Computed values

## C2/m CuAl(11-2) on F-43m TiPtSn(110)
r²SCAN+rVV10 results
shortest distance across: 2.46 Å
interface dipole: 0.242 eV

## rhombohedral Sc$_2$SbS in R-3m
AM05 results
volume: 20 Å³/atom

## rhombohedral HfZr$_2$NbZn$_8$ in R3m
r2SCAN results
computed band gap: 0.0 eV

## tetragonal TaMo$_8$ in I4/mmm, at 1.5 GPa
r2SCAN results
lowest optical phonon at the zone centre (negative if imaginary): 127.9 cm⁻¹

## tetragonal PbTiO3 in P4mm, N on O's site, site 2c at 0.5 0 0.35
r²SCAN with HSE06 band edges results
emission width at 300 K (electron capture at charge 0): 0.61 eV

## triclinic Ti$_2$O(PO$_4$)$_2$ in P-1, titanium-site niobium (NbTi), site 2i at 0.28 0.77 0.15
r²SCAN with HSE06 band edges results
remark: further charges may be stable
transition level above valence band (+1/0): 3.91 eV

## tetragonal LaRu$_2$Ge$_2$ in I4/mmm
r2SCAN results
vibrational free energy (50 K): 31 meV/atom
vibrational free energy (100 K): 28 meV/atom
vibrational free energy (200 K): 9 meV/atom
vibrational free energy (298 K): -21 meV/atom
vibrational free energy (600 K): -154 meV/atom
vibrational free energy (1000 K): -390 meV/atom

## BSi2P in I-42d
PET-MAD-S 1.6+D3(BJ) (machine-learned potential) results
formation energy: -0.2 eV/atom

## BaAg2SiSe3S in Cm
r²SCAN+rVV10 results
remark: has imaginary modes; without LO-TO splitting
highest zone-center phonon frequency: 499 cm-1

## tetragonal Ti$_2$Ir$_3$Zn in P4/mmm
r2SCAN results
plasma frequency: 4.82 eV
rms Fermi velocity: 4.50 ×10⁵ m/s
resistivity times mean free path: 11.0 ×10⁻¹⁶ Ω m²
lowest plasma frequency: 4.28 eV
highest plasma frequency: 5.74 eV
resistivity times mean free path along best axis: 7.47 ×10⁻¹⁶ Ω m²

## C16H8Cl3Cu2N4S4Se4 in P-1
r²SCAN+rVV10 results
interband ε2 (0.5 eV): 0.74
interband ε2 (0.75 eV): 0.41
interband ε2 (1 eV): 0.43
interband ε2 (1.25 eV): 1.8
interband ε2 (1.5 eV): 2.0
interband ε2 (2 eV): 2.0

## tetragonal strontium orthostannate (Sr$_2$SnO$_4$) in P4$_2$/ncm
r2SCAN results
elastic constant (C11): 169 GPa
elastic constant (C12): 95.2 GPa
elastic constant (C13): 90.8 GPa
elastic constant (C33): 221 GPa
elastic constant (C44): 59.6 GPa
elastic constant (C66): 80.3 GPa